Computed values

Formula	Space group	Case	Theory	Remark	Result
SrPt3Cu2	Cmmm	-	DFT (r2SCAN)	-	calculated band-gap energy 0.00 eV
2H-Ag	-	-	DFT (r2SCAN)	-	in-plane ρλ product 8.288 10⁻¹⁶ Ω m²; bulk resistivity × MFP, c direction 8.838 10⁻¹⁶ Ω m²
Co2RbTeO6	P312, no. 149	-	r2SCAN+rVV10	-	bulk modulus K 66 GPa
InCsBr4	Pnma, no. 62	-	r2SCAN+rVV10	-	formation energy per atom -1.38 eV atom⁻¹
ordered Hf0.5Zr0.5NCl	R3m, no. 160	ultrathin sheet, number of layers: 1	MACE-MPA-0+D3(BJ) (machine-learned potential)	-	cleavage energy Ecl 0.33 J/m²
Cr2Te2P	-	ultrathin sheet	WC	not the ground state	near-Fermi-level density of states (DOS, window half-width ≈ 0.2 eV) 0.596 states/eV per atom; spin polarisation near the Fermi level 48.92 %; largest atomic spin magnetic moment 2.474 μ_B
Be2Li2SiS	P4mm, no. 99	-	DFT-LDA	-	harmonic average of the effective mass of holes over crystal directions 0.564 m_e
Sn3MgSbTe3	Pm-3m, no. 221	-	DFT (r2SCAN)	-	magnetic moment 0.00 μB per atom